Calculations on a chlorine-for-oxygen substitution in Mg2GeO4 (space group Imma, orthorhombic) (Wyckoff 8i, x = 0.22, y = 0.25, z = 0.0, growth conditions giving the defect its lowest formation energy) with r²SCAN with HSE06 band edges (remark: further charges may be stable) yield a formation energy (charge +1, Fermi level at VBM) of -1.34 eV and a formation energy (charge -1, Fermi level at VBM) of 8.29 eV.
Calculations on alpha-Sr3(PO4)2 with HSE06, on the structure from r²SCAN yield a HSE06 electronic dielectric constant of 2.88.
Calculations on Y6Mg23S (space group Fm-3m, cubic) with r2SCAN yield an elastic constant C11 of 63.7 GPa, an elastic constant C12 of 36.3 GPa and an elastic constant C44 of 38.0 GPa.
Calculations on Zr3CN2 (space group Immm, orthorhombic) with r2SCAN yield a number of 4d electrons per zirconium atom in filled states of 2.5, an occupied Zr 4d band center relative to the Fermi level of -4.14 eV, a number of 2p electrons per carbon atom in filled states of 3.3, an occupied C 2p band center relative to the Fermi level of -3.63 eV, a number of 2p electrons per nitrogen atom in filled states of 4.2 and an occupied N 2p band center relative to the Fermi level of -4.97 eV.
Calculations on Zr3CuAu2Al3 (space group P-62m, hexagonal) with r2SCAN yield an average Bader charge of Zr of 1.63 e, an average Bader charge of Cu of -2.42 e, an average Bader charge of Au of -2.83 e and an average Bader charge of Al of 1.07 e.
With r²SCAN+U, we obtain for MnV2TeO7 (space group P-1, triclinic) a maximum on-site magnetic moment of 4.11 μB, a saturation magnetization of 0.56 T and an energy by which FM order is favored over the best competing order of 2 meV per magnetic atom.
With r²SCAN+rVV10, we obtain for CsRbAgSb (space group Ama2, orthorhombic) an energy spacing of the two uppermost valence bands of 0.09 eV.
Calculations on a silicon-for-gallium substitution in Sr2GaNbO6 (space group I4/m, tetragonal) with r²SCAN with HSE06 band edges (remark: further charges may be stable) yield a luminescence band width at 300 K for capture of a hole by the defect with charge 0 of 0.64 eV.
Calculations on GaICl6 (space group P21, monoclinic) with HSE06 yield a calculated energy gap of 3.44 eV.
With r2SCAN, we obtain for SrIrPdGa2 (space group P4/nmm, tetragonal) a minimum Ir–Ga interatomic distance of 2.48 Å, a minimum Pd–Ga interatomic distance of 2.54 Å and a minimum Sr–Ir interatomic distance of 3.33 Å.
Calculations on Li on Zn's site in ZnSiSb2 (space group I-42d) with DD-RSH-CAM yield a charge-state transition level (0/-) referenced to the VBM of 0.01 eV and a charge-state transition level (0/-) under the CBM of 1.07 eV.
Calculations on FeNi9Si2 (space group P4/mmm, tetragonal) with r2SCAN yield a saturation magnetization of 0.58 T and a spin polarization P at the Fermi energy of -56 %.